DFT results

With rev-vdW-DF2, we obtain for monoclinic ordered Na2PdTe0.25S1.75 [Cm] a magnetic moment of 0.00 Bohr magnetons per atom.

With r²SCAN, we obtain for triclinic Na3IrB [P1] (remark: the magnetic order is undecided) a magnetic moment of 0.01 Bohr magnetons per atom.

Calculations on RbCdPdF6 [Imma] with r²SCAN yield a magnetic moment of 0.00 Bohr magnetons per atom.

Calculations on Na2YPuS4 [P2/m] with r²SCAN yield a magnetic moment of 0.62 Bohr magnetons per atom.

With r²SCAN, we obtain for orthorhombic CrFeSi [Cmmm] a magnetic moment of 0.00 Bohr magnetons per atom.

Calculations on marcasite lithium superoxide [Pnnm] with r2SCAN+rVV10 yield a magnetic moment of 0.00 Bohr magnetons per atom.

Calculations on cubic Sr4As [Pm-3m] with r2SCAN+rVV10 yield a magnetic moment of 0.23 Bohr magnetons per atom.

With r²SCAN, we obtain for orthorhombic Mn3Zn11 [Immm] a magnetic moment of 0.00 Bohr magnetons per atom.

Calculations on triclinic TaCo2 [P-1] with GGA-PBEsol yield a magnetic moment of 0.06 Bohr magnetons per atom.

With r2SCAN+rVV10, we obtain for trigonal Sr2SnI3 [P-3m1] a magnetic moment of 0.00 Bohr magnetons per atom.

With r2SCAN+rVV10, we obtain for triclinic ordered Ga0.5Al0.5Te [P-1] a magnetic moment of 0.00 Bohr magnetons per atom.

With r²SCAN, we obtain for tetragonal Cr3Rh4Si [I4/mmm] a magnetic moment of 0.00 Bohr magnetons per atom.